DFT results

[r2SCAN] Ba3Rh4Ge16 [I4/mmm]: average Bader volume of Ba = 25.6 Å3, average Bader volume of Rh = 19.9 Å3, average Bader volume of Ge = 20.1 Å3
[r2SCAN] MgZr3 [Pmmn]: average Bader volume of Mg = 6.9 Å3, average Bader volume of Zr = 28.0 Å3
[r2SCAN+rVV10] C15H15N3S [P-1]: average Bader volume of C = 10.6 Å3, average Bader volume of H = 5.9 Å3, average Bader volume of N = 12.7 Å3, average Bader volume of S = 30.0 Å3
[r2SCAN] Fe4Pd5Au [P4/mmm]: average Bader volume of Fe = 11.1 Å3, average Bader volume of Pd = 16.2 Å3, average Bader volume of Au = 17.3 Å3
[r2SCAN] FeCo3Ir [C2/m]: average Bader volume of Fe = 10.4 Å3, average Bader volume of Co = 10.7 Å3, average Bader volume of Ir = 17.4 Å3
[r2SCAN] V4W3Fe [P4/mmm]: average Bader volume of V = 10.3 Å3, average Bader volume of W = 18.6 Å3, average Bader volume of Fe = 15.0 Å3
[r2SCAN] Ca8InN4 [I4/m]: average Bader volume of Ca = 15.9 Å3, average Bader volume of In = 61.5 Å3, average Bader volume of N = 22.7 Å3
[r2SCAN+U] Ba3CaNp2O9 [C2]: average Bader volume of Ba = 24.3 Å3, average Bader volume of Ca = 11.3 Å3, average Bader volume of Np = 14.7 Å3, average Bader volume of O = 14.9 Å3
[r2SCAN+rVV10] CaAuBi [R3m]: average Bader volume of Ca = 14.8 Å3, average Bader volume of Au = 30.8 Å3, average Bader volume of Bi = 35.5 Å3
[r2SCAN+U] Mn3Ti5O16 [Cm]: average Bader volume of Mn = 6.8 Å3, average Bader volume of Ti = 6.8 Å3, average Bader volume of O = 12.9 Å3
[r2SCAN] TaSBr [F-43m]: average Bader volume of Ta = 13.9 Å3, average Bader volume of S = 24.9 Å3, average Bader volume of Br = 29.1 Å3
[r2SCAN+rVV10] Cs2RbAlCl6 [Fm-3m]: average Bader volume of Cs = 40.4 Å3, average Bader volume of Rb = 24.9 Å3, average Bader volume of Al = 4.1 Å3, average Bader volume of Cl = 33.1 Å3
[r2SCAN] SrAuAl [P213]: average Bader volume of Sr = 21.5 Å3, average Bader volume of Au = 43.0 Å3, average Bader volume of Al = 15.0 Å3
[r2SCAN+rVV10] CsVOCl4 [C2]: average Bader volume of Cs = 35.1 Å3, average Bader volume of V = 8.2 Å3, average Bader volume of O = 18.4 Å3, average Bader volume of Cl = 30.2 Å3
[r2SCAN] MgRh4 [I4/m]: average Bader volume of Mg = 4.9 Å3, average Bader volume of Rh = 16.4 Å3
[r2SCAN+rVV10] HgZn2In2Cl6 [P-1]: average Bader volume of Hg = 37.6 Å3, average Bader volume of Zn = 12.1 Å3, average Bader volume of In = 27.4 Å3, average Bader volume of Cl = 29.3 Å3